Simulation summary

When Pb$_3$Bi (Cmcm) is calculated with r2SCAN meta-GGA, the total magnetic moment is 0.00 μB/formula unit.

We ran TM on Fe$_3$CoPt$_2$ (P2/m) (remark: another spin order may be lower) and found that its net moment per formula unit is 10.96 μB.

When SrLa$_2$ZnO$_5$ (P2$_1$/c) is calculated with r2SCAN meta-GGA, the magnetic moment per formula unit is 0.00 μB.

When B2 MnPd (Pm$\bar{3}$m) is calculated with DFT (PBEsol), the total magnetic moment is 0.00 μB/formula unit.

We ran r2SCAN meta-GGA on claudetite II (diarsenic trioxide) (P2$_1$/c) and found that its magnetic moment per formula unit is 0.00 μB.

We ran r²SCAN+rVV10 on Ir$_2$Si$_3$Te$_3$ (R$\bar{3}$) and found that its magnetic moment is 0.00 μB/formula unit.

When SmAg2In (I4/mmm, #139) is calculated with LDA+U, the total magnetic moment is 0.00 μB/formula unit.

When TiIr$_3$Al$_2$ (P$\bar{3}$m1) is calculated with r2SCAN meta-GGA (remark: the magnetic order is undecided), the total spin moment is 0.97 μB per formula unit.

We ran HISS on CdCo$_2$F$_6$ (P$\bar{3}$1m) (remark: other calculations of this phase find no net moment) and found that its magnetic moment per formula unit is 6.00 μB.

We ran r2SCAN meta-GGA on Hf3FeSi3 (C2/m) and found that its total magnetic moment per formula unit is 0.00 μB.

We ran r²SCAN+rVV10 on HgSbTeO$_6$ (P312) and found that its total magnetic moment per formula unit is 0.00 μB.

When CoGa2Se3 (P-1) is calculated with r²SCAN+rVV10, the net magnetic moment is 0.00 μB per formula unit.

We ran r2SCAN meta-GGA on AcMgOsO6 (P312) and found that its total spin moment is 0.00 μB per formula unit.

When Na2SrSnS4 (I-42m) is calculated with r2SCAN meta-GGA, the net magnetic moment is 0.00 μB/formula unit.

We ran r2SCAN meta-GGA on MnFe5B3 (P4/mbm) and found that its total spin moment per formula unit is 14.45 μB.

When CaGeTe$_2$ (P4/mmm) is calculated with r2SCAN meta-GGA, the net moment is 0.00 μB per formula unit.

When Pb2Ni2F15 (P1) is calculated with r2SCAN meta-GGA, the magnetic moment per formula unit is 0.00 μB.

We ran r2SCAN meta-GGA on CoNi$_3$Cu$_2$ (P2/m) (remark: another spin order may be lower) and found that its total magnetic moment per formula unit is 3.67 μB.

When Sr$_4$PbO$_5$ (C2/m) is calculated with r2SCAN meta-GGA, the magnetic moment is 0.00 μB per formula unit.

We ran DFT (PBEsol) on TaV$_2$WO$_8$ (Cmm2) (remark: not the ground state) and found that its magnetic moment is 2.78 μB per formula unit.

We ran r2SCAN meta-GGA on La3MgBi5 (P63/mcm) and found that its net magnetic moment per formula unit is 0.00 μB.

We ran r2SCAN meta-GGA on HfPd$_{15}$Pb$_4$ (P4/mmm) and found that its total magnetic moment is 0.00 μB/formula unit.

When Au2CoSn (Fm-3m) is calculated with DFT (PBEsol) (remark: not the ground state; doubtful), the magnetic moment is 1.46 μB/formula unit.

We ran WC on MnWPtNi (Pmmm) (remark: another spin order may be lower) and found that its magnetic moment is 1.00 μB/formula unit.